First-principles data

tetragonal MgRu2O6 in No. 136 / r2SCAN / bulk modulus B0 203 GPa
calcite-type AlBO3 in No. 167 / r2SCAN / unsigned quadrupole coupling constant (QCC) of B 2.91 MHz / highest ν_NQR(B) 1.45 MHz / EFG tensor eigenvalue Vzz for O -8.33 ×10²¹ V/m² / asymmetry parameter η of the O EFG tensor 0.43 / unsigned quadrupole coupling constant (QCC) of O 5.16 MHz / highest ν_NQR(O) 1.50 MHz
tetragonal Cs2ZnCl4 in No. 139 / r²SCAN+D3(BJ)-ATM / formation energy from the elements -1.97 eV/atom [expt.: Cs2ZnCl4 (Pnma): formation enthalpy -1340.5 kJ/mol (298.2 K, solution calorimetry)]
GaP, cadmium–vacancy complex (Cd_Ga–V_P) / r2SCAN (remark: v_P can rearrange into a lower defect) / E_bind for Cd_Ga^-1 + V_P^+3 -> (Cd_Ga–V_P)^+2 (positive = bound) 1.53 eV / E_bind for Cd_Ga^-1 + V_P^+1 -> (Cd_Ga–V_P)^0 (positive = bound) 1.33 eV / E_bind for Cd_Ga^-1 + V_P^0 -> (Cd_Ga–V_P)^-1 (positive = bound) 1.10 eV / E_bind for Cd_Ga^-1 + V_P^-1 -> (Cd_Ga–V_P)^-2 (positive = bound) 0.46 eV
orthorhombic SrPtH4(001) surface in No. 71, 3.5 Å film / WC / valence band maximum below the vacuum level 5.78 eV
monoclinic Sr2Rh3As2 in No. 12 / r2SCAN / strontium 4d density of states at the Fermi energy per eV per strontium atom 0.18 / rhodium 4d density of states at the Fermi energy per eV per rhodium atom 0.67 / arsenic 4s density of states at the Fermi energy per eV per arsenic atom 0.022 / arsenic 4p density of states at the Fermi energy per eV per arsenic atom 0.31
rhombohedral Pb4SSe2Te in No. 160 / PBE0 (remark: without LO-TO splitting) / highest optical phonon frequency at Γ 201 cm-1
triclinic Pd2Pt5P2 in No. 2 / r2SCAN / lightness in the CIE L*a*b* color space 80 / CIE 1976 a* coordinate 0.00 / colour coordinate b* 4 / chroma C* 4
monoclinic LaPt2GeSb in No. 11 / r2SCAN / stiffness coefficient c46 -14.7 GPa
rhombohedral HfAlS2 in No. 166, on the lattice of HfInS2 / WC / density of electronic states g(E) within roughly 0.2 eV on either side of the Fermi level 0.431 states/eV per atom / mean Fermi speed 5.670 10⁵ m/s
tetragonal GaNbO4 in No. 109 / r2SCAN / bulk-to-shear modulus ratio 2.28 / longitudinal acoustic velocity 7.81 km/s / speed of sound (transverse waves) 4.11 km/s / mean acoustic wave velocity 4.59 km/s / Debye temperature 617 K / minimum lattice thermal conductivity 1.8 W m-1 K-1
MnIrAl2 in P4/mmm / r2SCAN / bulk modulus B0 141 GPa
hexagonal YLiO2 in No. 194 / HSE06+BSE / EB of the lowest-lying direct exciton 0.654 eV / n at 589 nm including e–h interaction 1.893
monoclinic KNaYScTe4 in No. 10 / HSE06 / average distance between K and its 6 nearest neighbours 3.376 Å / average distance between Na and its 6 nearest neighbours 3.432 Å
monoclinic HfVI6 in No. 12, +1.5% biaxial strain in the (0001) plane / rVV10 / mean atomic volume 37.9 Å³ per atom
tetragonal BaSrLa2 in No. 99 / r2SCAN / bandwidth of hyperbolic dispersion 0.00 eV / average imaginary part of the interband relative permittivity (800–2500 nm) 41
orthorhombic Tb3Ir3Ga8 in No. 71 / r2SCAN / lightness in the CIE L*a*b* color space 76 / CIE 1976 a* coordinate 0.00 / colour coordinate b* 2 / chroma C* 2
tetragonal CaEu2UN4 in No. 139 / HSE06 / theoretical E_gap 0.00 eV
orthorhombic CaB4S7 in No. 31, lanthanum-on-calcium substitution (La_Ca) / HSE06 / (-1/+1) CTL above the VBM 2.77 eV / (-1/+1) CTL below the CBM 1.00 eV
Pt3Al2 in I4/mmm / r2SCAN / worst-axis ρ0λ 15.6 ×10⁻¹⁶ Ω m²
monoclinic K4AuBr2Cl in No. 10 / r²SCAN+rVV10 / average K Bader charge 0.83 e / average Au Bader charge -0.79 e / average Br Bader charge -0.83 e / average Cl Bader charge -0.86 e
YCuTe2 in P2/m / r2SCAN / net spin moment 0.00 μ_B/atom
triclinic Li3PbMnO6 in No. 1 / HSE06 / theoretical E_gap 1.51 eV
tetragonal Ti3Mn4Al in No. 123 / r2SCAN / ρ_calc 5.75 g/cm³ / crystal binding energy relative to isolated atoms 4.02 eV/atom / density of states at the Fermi energy 0.93 per eV per atom
Sb–Te glass (56 at.% Sb and 44 at.% Te) / r²SCAN+rVV10 (remark: a learned potential made the glass) / volumetric mass density 5.978 g/cm³ / Young's modulus 23.446 GPa / mean coordination number ⟨r⟩ 2.783 / average bond length 2.902 Å / formation energy 0.043 eV/atom
monoclinic Sr3CaHf4O12 in No. 6, lithium-on-strontium substitution (Li_Sr), site 1a at 0.48 0 0.51 / r²SCAN with HSE06 band edges / (-1/0) CTL above the VBM 0.86 eV / (-1/0) CTL below the CBM 5.05 eV
orthorhombic Ba2BiZnO5 in No. 36 / r2SCAN / EFG tensor eigenvalue Vzz for Bi -20.0 ×10²¹ V/m² / asymmetry parameter η of the Bi EFG tensor 0.90 / unsigned quadrupole coupling constant (QCC) of Bi 204 MHz / highest ν_NQR(Bi) 31.6 MHz / EFG tensor eigenvalue Vzz for Zn 11.0 ×10²¹ V/m² / asymmetry parameter η of the Zn EFG tensor 0.19
trigonal TiCo2NiSi5 in No. 156, +0.8% uniaxial strain along [11-20] / r2SCAN / mean transverse strain ε_trans -0.241 %
tetragonal W3NiRh4 in No. 139 / r2SCAN / shear elastic modulus 141 GPa / Young's modulus 365 GPa / Poisson ratio 0.30 / ρ_calc 15.1 g/cm³ / modulus of hydrostatic compression 303 GPa / universal anisotropic index 0.73
hexagonal BaAl(BO3)F2 in No. 190, aluminum vacancy (V_Al) / r²SCAN with HSE06 band edges / (-2/-1) CTL above the VBM 2.59 eV / (-2/-1) CTL below the CBM 5.71 eV / (-3/-2) CTL above the VBM 3.43 eV / (-3/-2) CTL below the CBM 4.87 eV
crystalline W/a-HfSiO4 gate stack, with 7 interfacial O atoms per nm² / r²SCAN with HSE06 band edges (remark: a learned potential made the glass; doubtful) / hole barrier height 3.949 eV
tetragonal Mg2ScZrAu2In2 in No. 115 / vdW-DF3-opt1 (remark: doubtful: it includes the strain energy of another functional's geometry) / formation energy from the elements -0.47 eV/atom